formula & space group & functional & shear modulus G [GPa] & E-modulus [GPa] & Poisson's ratio & density [g/cm3] & bulk modulus under hydrostatic loading [GPa] & elastic anisotropy (universal index) \\
\hline
Sr₃Zn₄Sn₂ & C2/m, No. 12 & r2SCAN & 28.1 & 68.3 & 0.22 & 5.23 & 36.0 & 1.6 \\